crystal & space group & functional & distance between the nearest palladium and sulfur atoms [Å] & distance between the nearest plutonium and sulfur atoms [Å] & distance between the nearest thallium and sulfur atoms [Å] \\
\hline
orthorhombic TlPdPu2S4 & Cmcm & r²SCAN & 2.41 & 2.75 & 3.18 \\